Calculations on ordered Ba₀.₇₅Sr₀.₂₅O [#38] with MACE-MPA-0 (machine-learned potential) yield a volume of 27.3 Å³ per atom.
Calculations on a V_S center in strontium copper indium sulfide (SrCuInS₃) [#11] (2e site, x = 0.78, y = 0.25, z = 0.47, in the growth limit that most favours the defect) with r²SCAN with HSE06 band edges yield a formation energy with Fermi level at valence band top (charge +2) of 0.63 eV, a formation energy with Fermi level at valence band top (charge 0) of 1.71 eV, a formation energy with Fermi level at valence band top (charge -1) of 3.52 eV and a formation energy with Fermi level at valence band top (charge -2) of 5.63 eV.
With DFT-r2SCAN, we obtain for SrCu3Sn2 [C2/m] a states at Fermi level with spin-orbit coupling of 0.36 per eV per atom.
Calculations on WC(101̄1) on a Zr₂Se(010) substrate with r²SCAN+rVV10 yield a work of separation of 3.35 J/m², a shortest distance across of 2.33 Å and a contact potential of 0.462 eV.
With DFT-r2SCAN, we obtain for Al/Ta site exchange in Ta₂AlC MAX phase [#194] (charge: 0) an energy to exchange two nearby atoms of 2.49 eV.
Calculations on rubidium lithium neptunium bromide (RbLiNpBr₆) [#163] with DFT-HSE06 yield a calculated band gap of 3.25 eV.
With DFT-r2SCAN, we obtain for strontium manganese sulfide (SrMn₄S₈) [#166] a magnetisation of 0.19 T and a spin polarisation at Fermi level of 17 %.
Calculations on BaGa₂B₂O₇ [#63] with DFT-r2SCAN yield a distance to the next valence band of 0.01 eV.
Calculations on the Mössbauer hyperfine parameters of 237Np in barium neptunium nitride (Ba₄NpN₅) [#79] with DFT-r2SCAN yield an isomer shift against NpAl2 (Np) of -61 mm/s.
Calculations on gadolinium manganese nitride (Gd₂MnN₃) [#71] with DFT-r2SCAN yield an energy above hull of 0.0 meV/atom, a cohesive energy of 5.66 eV/atom and a density of 8.57 g/cm³.
With DFT-HSE06, we obtain for Pb₂(CN₂)Cl₂ [#12] a calculated band gap of 3.24 eV.
With DFT (LDA), we obtain for TiSiO₄ [#65] a lowest optical phonon at the zone centre (negative if imaginary) of 137.0 cm⁻¹.
Calculations on BaSr2CaTe4 [P2/m] (at 300 K) with r²SCAN+rVV10 yield a cubic forces at classical thermal displacements percent of harmonic of 20, a four phonon percent of heat carrying phonons scattering of 11 and a tunnelling percent of conductivity of 4.
With DD-r²SCANH with spin-orbit coupling, we obtain for Cs₂BeGeTe₄ [#70] a calculated band gap of 2.09 eV.
With DFT-PBEsol, we obtain for MnFe3 [P63/mmc] (remark: doubtful) an elastic constant C13 of 82.62 GPa, an elastic constant C33 of 511.5 GPa, an elastic constant C44 of 177.9 GPa, a largest spin moment on one atom of 1.084 μB, a Poisson's ratio (Hill average) of 0.196 and a longitudinal speed of sound in a polycrystal of 7.293 km/s.
Calculations on Ir2ZnGe [P4/mmm] with DFT-r2SCAN yield a permittivity at 633 nm (ε1) of 3.7 and a permittivity at 633 nm (ε2) of 20.
Calculations on FeNiB glass (atomic ratio Fe:Ni:B = 73:7:20) with DFT-r2SCAN (remark: a learned potential made the glass) yield a harmonic heat capacity (500 K) of 0.500 J/(g K) and a harmonic heat capacity (600 K) of 0.509 J/(g K).
Calculations on ScPt₃(100) on a PrOCl(001) substrate with r²SCAN+rVV10 yield a shortest distance across of 2.53 Å and an interface dipole of 0.0412 eV.
Calculations on MnCo₄Ga₃ intermetallic [#47] with DFT-r2SCAN yield an interband ε2 (0.5 eV) of 39, an interband ε2 (0.75 eV) of 28, an interband ε2 (1 eV) of 30, an interband ε2 (1.25 eV) of 23, an interband ε2 (1.5 eV) of 25 and an interband ε2 (2 eV) of 17.
Calculations on a N_O center in Zn₂SiO₄ phase III (4c position, (x, y, z) = (0.06, 0.25, 0.24)) with r²SCAN with HSE06 band edges yield an emission width at 300 K (hole capture at charge -1) of 0.66 eV.
With r²SCAN+U, we obtain for WO2F [C2/c] (at 600 K) a cubic forces at classical thermal displacements percent of harmonic of 22, a four phonon percent of heat carrying phonons scattering of 21 and a tunnelling percent of conductivity of 12.
With PET-OMat-S (machine-learned potential), we obtain for ordered Na₀.₅K₂.₅P [#156] a lowest optical phonon at the zone centre (negative if imaginary) of 39.55 cm⁻¹.
With DFT-r2SCAN, we obtain for ordered CaCu₂Sn₀.₅Ge₁.₅ [#115] a colour CIELAB (L*) of 75, a colour CIELAB (a*) of 11, a colour CIELAB (b*) of 14 and a colour CIELAB (C*) of 18.
Calculations on a (010)-oriented surface of copper beryllium gallium selenide (CuBeGaSe₃) [#8] with the study of adsorption in HSE06 (starting from r²SCAN's structures) (remark: at this coverage) yield an adsorption energy of H by HSE06 of 0.86 eV.
With CHGNet 0.3.0 (machine-learned potential), we obtain for Ir₅Ni₃ intermetallic [#119] (-1.6% (001) biaxial strain) an energy relative to the unstrained cell of 4.690 meV/atom and a mean in-plane stress, positive in tension of -4.010 GPa.
Calculations on Br vacancy in LiSr2(CN2)Br3 [Fd-3m] (in the growth that favours it most) with r²SCAN with HSE06 band edges yield a formation energy with Fermi level in mid gap of -0.59 eV.
Calculations on alpha-CsSO₂F [#62] with DFT-r2SCAN yield an electron density of states mass of 8.5 m_e, an effective density of conduction states at 300 K of 6.2e+20 per cm³, a distance to the next conduction band of 0.00 eV, a hole mass of 8.3 m_e, a hole density of states mass of 8.0 m_e and an effective density of valence states at 300 K of 5.6e+20 per cm³.
With DFT-r2SCAN, we obtain for scandium indium fluoride (ScInF₆) [#148] a quadrupole coupling size (In) of 12.0 MHz, a highest NQR line (In) of 2.01 MHz, a field gradient Vzz (F) of 9.28 ×10²¹ V/m² and a field gradient's asymmetry (F) of 0.12.
With DFT-PBEsol, we obtain for Hf3NbN4 [I4/mmm] an elastic constant C33 of 658.6 GPa, an elastic constant C44 of 115.3 GPa, a Poisson's ratio (Hill average) of 0.265, a longitudinal speed of sound in a polycrystal of 6.356 km/s, a transverse speed of sound in a polycrystal of 3.594 km/s and an elastic Debye temperature of 532.0 K.
Calculations on calcium cadmium phosphide (Ca₂CdP₂) [#36] with DFT-r2SCAN yield an elastic constant (C11) of 129 GPa, an elastic constant (C12) of 35.1 GPa, an elastic constant (C13) of 30.3 GPa, an elastic constant (C22) of 96.9 GPa, an elastic constant (C23) of 36.1 GPa and an elastic constant (C33) of 65.9 GPa.
With DFT-r2SCAN, we obtain for calcium gadolinium aluminum oxide (CaGdAlO₄) [#107] an energy above hull of 5 meV/atom, a cohesive energy of 6.48 eV/atom and a density of 6.02 g/cm³.
With DFT-HSE06, we obtain for ZnCd2C3N6 [C2/m] (+2% biaxial strain in the (010) plane, other dimensions held) a calculated smallest direct gap of 3.596 eV.